Simulation summary

crystal; space group; functional; remark; total spin moment [μB per formula unit]
Ir₂CoTi₃; P4/mmm, no. 123; DFT (r2SCAN); -; 0.79
K₄SeS; R-3m, no. 166; DFT (r2SCAN); -; 0.00
NiCo₄Fe₅; P4/m, no. 83; DFT (r2SCAN); another spin order may be lower; 23.3
AlNa₂K₃O₄; P1, no. 1; DFT (r2SCAN); -; 0.00
Re₂C; R3m, no. 160; vdW-DF-cx; -; 0.00
ULi₃O₄; Cmmm, no. 65; DFT-PBEsol; another spin order may be lower; 1.00
Ti₂SiO₆; P222, no. 16; DFT (r2SCAN); -; 0.00
L12 Rh₃Zr; -; DFT (r2SCAN); -; 0.00